Simulation summary

According to r2SCAN+U shifted to the HSE06 gap, Fe1 O3 Sc1 (space group P6_3cm, hexagonal) has a refractive index perpendicular to the c axis at 589 nm of 2.22 and a refractive index n_c at 589 nm of 2.25.